Simulation summary

## Fm-3m Ir(100) on Pm-3m BaZrO3(100)
r²SCAN+rVV10 with HSE06 band edges results
remark: this method failed a lab check: a barrier's change between two metals on one substrate
electron Schottky barrier: 1.27 eV
hole Schottky barrier: 3.41 eV

## La2ScPd3Ga4 in P-4m2
r²SCAN results
remark: metallic, and in good metals electrons carry most of the heat
Pugh's ductility index (B/G): 3.92
speed of longitudinal sound waves: 4.12 km s⁻¹
v_t: 1.80 km s⁻¹
mean sound speed: 2.03 km s⁻¹
Debye temperature: 221 K
minimal lattice thermal conductivity (k_min): 0.57 W m-1 K-1

## Rb3TlNp2S6 in C2/m
r²SCAN+rVV10 shifted to the HSE06 gap results
static refractive index n(0): 2.34
electronic part of the relative permittivity (ε_el): 5.48
refractive index at 589 nm: 2.58
double refraction at long wavelengths: 0.325
Δn at 589 nm: 0.522
direct absorption onset at α = 1 μm⁻¹: 1.77 eV

## TaV(PO4)3 in R3c
HSE06 results
maximum absolute local magnetic moment on V (atomic-sphere integration): 0.80 μ_B

## Ca4Ir2Rh2AlGa in C2
HSE06 results
calculated energy band gap: 0.00 eV

## fcc Cu (111)/hexagonal WSe2 (0001) junction
r²SCAN+rVV10 results
remark: this method failed a lab check: work of separation
separation work: 0.801 J/m²

## Si3C in P-4m2
r²SCAN results
shear modulus G: 97.5 GPa
Young's modulus of elasticity: 235 GPa
Poisson's ratio σ: 0.20
crystal density: 2.72 g/cm3
hydrostatic bulk modulus: 131 GPa
universal anisotropy index (5G_V/G_R + K_V/K_R − 6): 0.25

## HfTiO4 in I41md
r²SCAN results
electron effective mass: 3.00 m_e

## Hf3Au4Si2 in P-62m
r²SCAN results
bare plasma frequency ω_pl: 2.51 eV
√⟨v_F²⟩: 3.57 ×10⁵ m/s
interconnect figure of merit ρλ: 28.8 ×10⁻¹⁶ Ω m²
lowest free-carrier plasma energy: 2.42 eV
maximum Drude plasma frequency: 2.68 eV
ρ × λ (best axis): 25.4 ×10⁻¹⁶ Ω m²

## La4RuZn in C2/c
r²SCAN results
optical reflectivity R at 450 nm: 49 %
optical reflectivity R at 550 nm: 52 %
optical reflectivity R at 633 nm: 51 %
optical reflectivity R at 650 nm: 50 %

## NaLiSeO4 in I-4
r²SCAN with spin–orbit coupling results
magnitude of the valence-band spin splitting: 0.00 meV
magnitude of the conduction-band spin splitting: 0.00 meV

## MgHg2Se2Te in Imm2
r²SCAN results
ΔH_f: -0.56 eV per atom

## Cu4Nb3WO12 in R-3, double counting: following, bands: pbesol, kelvin: 600
PBEsol+DMFT at 600 K, paramagnetic results
DMFT-calculated electronic gap of the paramagnet: 0.0 eV
m*/m_band (DMFT): 1.06
linear specific-heat coefficient γ (DMFT, per f.u.): 15.8 mJ/(mol K²)
largest PM-state long-lived site magnetic moment along one axis calculated with DMFT: 0.07 μ_B
largest instantaneous local magnetic moment along one axis from DMFT: 1.41 μ_B

## CaCoSi in P4/nmm
r²SCAN+rVV10 results
imaginary part of the interband dielectric function at 3 eV: 7.7
imaginary part of the interband dielectric function at 5 eV: 4.1

## WSi2/Si (110) interface, with Sc segregated at the interface
r²SCAN results
γ_int: 1.06 J/m²

## Sr4ZnIr3O12 in P-1
r²SCAN results
DOS at the Fermi level: 0.15 per eV per atom